According to DFT (r2SCAN), layered hexagonal MgMoN2 has a most intense Raman peak of 575 cm^-1, a percent area of the most intense Raman band of 86, an absolute Raman efficiency of the dominant peak of 4400 ×10⁻⁹ per cm per sr, a Raman efficiency (total) of 5100 ×10⁻⁹ per cm per sr and an average electronic contribution to the dielectric constant of 11.16.